Compound & Space group & Case & Theory & Photoluminescence linewidth at 300 K for recombination of a valence-band hole with the defect in charge state 0 [eV] \\
\hline
ordered Sc0.125Al0.875N & Cm & chromium substituting for scandium & DFT-HSE06 & 0.65 \\